Calculated properties

Ti2SnO5 in P21/m, (001) surface
functional: r2SCAN
surface ionization energy: 4.65 eV

CuScOSe (001) in P4/nmm, terminated by a half layer of Cu over Se, from the bulk band edges
functional: r2SCAN
surface ionization energy: 5.12 eV

sodium dititanate (001) in C2/m
functional: r2SCAN
surface ionization energy: 6.02 eV

CdHgZnTe3 in P3m1, (11-20) surface, 4.5 Å film
functional: PBEsol
surface ionization energy: 5.27 eV

LiEu₄(CN₂)₃I₃ (112̄1) in P6₃/mmc, terminated by N over C (out of LiC₃) and N, from the bulk band edges
functional: HSE06
surface ionization energy: 4.44 eV

CaSnF₆ (001) in Fm3̄m, 12.7 Å thick layer
functional: LDA
surface ionization energy: 9.52 eV

vanadium ditelluride in R3m, atomically thin sheet, 1 layer thick
functional: r2SCAN+D3(BJ)
surface ionization energy: 5.28 eV

MnSb₂F₁₂ (011) in P1̄, terminated by F over F and F, from the bulk band edges
functional: HSE06
surface ionization energy: 10.24 eV